First-principles data

According to PET-OMAD-S (machine-learned potential), 3R β-CuCNS has an absolute entropy at 298.15 K of 103.40 J/(mol K). At the DFT (r2SCAN) level, AgMgP in P4/nmm, #129 shows an absolute entropy at 298.15 K of 107.19 J/(mol K).